When Nb2C (hcp, P63/mmc) is measured, the resistivity is 65 μΩ cm (298 K). Calculations on beta-niobium subcarbide with r2SCAN yield a ρ (I ∥ a) at room temperature of 42 μΩ-cm and a resistivity ρc at room temperature of 30 μΩ-cm.

With PBEsol with spin–orbit coupling, we obtain for La3Pt2CuIn3 (space group P-62m) a ρ (I ∥ a) at room temperature of 85 μΩ-cm and a resistivity ρc at room temperature of 21 μΩ-cm.

Calculations on Ti6Ge5 (titanium germanide) (space group Ibam) with r2SCAN yield a ρ (I ∥ a) at room temperature of 240 μΩ-cm, a b-axis resistivity at room temperature of 510 μΩ-cm and a resistivity ρc at room temperature of 89 μΩ-cm.

With r2SCAN, we obtain for Pr2MoC2 (praseodymium molybdenum carbide) (space group P4_2/mnm) a ρ (I ∥ a) at room temperature of 84 μΩ-cm and a resistivity ρc at room temperature of 350 μΩ-cm.

Calculations on Zr2GaC (space group R-3m) with r2SCAN yield a ρ (I ∥ a) at room temperature of 18 μΩ-cm and a resistivity ρc at room temperature of 54 μΩ-cm.

With r2SCAN, we obtain for the Mg-Rh compound Mg2Rh (space group I4/mmm) a ρ (I ∥ a) at room temperature of 7.0 μΩ-cm and a resistivity ρc at room temperature of 5.0 μΩ-cm.